First-principles data

Within DFT-HSE06, K2FeGeTe4 (I-42m, #121) is found to have a calculated electronic band gap of 1.00 eV.

Within DFT-HSE06, TiGa2F8 (C2/m, #12) is found to have a calculated electronic band gap of 3.45 eV.

CNAS (Ca3Al3NbSi2O14) was studied in DFT-HSE06, where its calculated electronic band gap equals 5.60 eV.

Within r²SCAN+SOC, the (110) surface plane of V5WRu4 (P4/mmm, #123) (8.5 Å thin film) is found to have a calculated electronic band gap of 0.00 eV.

Within DFT-HSE06, Ag5ScF8 (I-4) is found to have a calculated electronic band gap of 2.45 eV.

Within DFT-r2SCAN, Cu2Sb3 (R-3c, #167) is found to have a calculated electronic band gap of 0.00 eV.

CuO (I4/m, #87) was studied in DFT-r2SCAN, where its calculated electronic band gap equals 0.41 eV.

LaTe2 (C2/m, #12) (-0.75% axial strain in the [100] direction) was studied in DFT-HSE06, where its calculated electronic band gap equals 1.02 eV.